Computed values

With DFT (r2SCAN), we obtain for orthorhombic CuScSnS₃ (Cmc2₁) a calculated least direct gap with spin-orbit coupling of 1.43 eV. With DFT (r2SCAN), we obtain for CeHf3O8 (P1) a calculated least direct gap with spin-orbit coupling of 2.13 eV. With DFT (r2SCAN), we obtain for tetragonal Ce₂N₂Te (I4/mmm) a calculated least direct gap with spin-orbit coupling of 0.58 eV. Calculations on monoclinic NaPaGeO₅ (C2/c) with DFT (r2SCAN) yield a calculated least direct gap with spin-orbit coupling of 3.43 eV. Calculations on monoclinic KSbB₂O₆ (Cc) with DFT (r2SCAN) yield a calculated least direct gap with spin-orbit coupling of 4.10 eV. Calculations on TlIF4 (C2/c) with DFT (r2SCAN) yield a calculated least direct gap with spin-orbit coupling of 3.31 eV. With DFT (r2SCAN), we obtain for triclinic Li₄PTe (P1̄) a calculated least direct gap with spin-orbit coupling of 2.07 eV. With DFT (r2SCAN), we obtain for orthorhombic PbBi₂TeO₈ (Cmmm) a calculated least direct gap with spin-orbit coupling of 0.67 eV. Calculations on hexagonal Rb₄K₂BiSb (P6̄m2) with r²SCAN+rVV10 yield a calculated least direct gap with spin-orbit coupling of 0.14 eV. With DFT (r2SCAN), we obtain for orthorhombic TlAgSe (Pnma) a calculated least direct gap with spin-orbit coupling of 0.79 eV. With r²SCAN+rVV10, we obtain for orthorhombic C₉H₁₄Cl₃HgN (Ama2) a calculated least direct gap with spin-orbit coupling of 3.59 eV. With DFT (r2SCAN), we obtain for tetragonal NaAcMo₂O₈ (I4̄) a calculated least direct gap with spin-orbit coupling of 4.09 eV. Calculations on ximengite (bismuth phosphate) with DFT (r2SCAN) yield a calculated least direct gap with spin-orbit coupling of 4.15 eV. With r²SCAN+rVV10, we obtain for hexagonal RbScTe₂ (P6₃/mmc) a calculated least direct gap with spin-orbit coupling of 1.38 eV. Calculations on tetragonal MgAl₂Te₄ (P4̄2m) with r²SCAN+rVV10 yield a calculated least direct gap with spin-orbit coupling of 1.83 eV. With DFT (r2SCAN), we obtain for orthorhombic Ag₃SbS₄ (Pmn2₁) a calculated least direct gap with spin-orbit coupling of 0.51 eV.